Computed values

Crystal & Symmetry & Theory & Site moments (Fe) [μB] \\
\hline
FeNiAl12 & Amm2 & r²SCAN & 0.14 \\